Calculated properties

| Crystal | Space group | Method | Result |
|---|---|---|---|
| Ti2N2Se | P-3m1 | DFT-PBEsol | unit-cell volume (Z = 1) 62.81 Å³ |
| CsPa3O8 | Cmcm | r²SCAN+rVV10 | unit-cell volume 980.2 Å³; number of formula units Z 4 |